{"formula": "Co2UN2", "sg": "P-3m1, #164", "xc": "r2SCAN", "formation energy [eV atom⁻¹]": -0.47}
{"formula": "CoPdNi", "sg": "P3m1, #156", "xc": "PBEsol", "formation energy [eV atom⁻¹]": 0.08}
{"formula": "GdMo5O8", "sg": "P21/c", "xc": "r²SCAN+U", "formation energy [eV atom⁻¹]": -1.99}
{"formula": "VNi", "sg": "R-3m, #166", "xc": "RPA@PBEsol", "remark": "doubtful: it includes the strain energy of another functional's geometry", "formation energy [eV atom⁻¹]": 0.03}